First-principles data

At the r²SCAN+rVV10 level, HfMoB2 (Amm2) (partner: Cu(111)) shows a r2SCAN+rVV10 work of adhesion Wad with Cu(111) of 3.73 J/m² and a r2SCAN+rVV10 wetting ratio with Cu(111) of 1.00.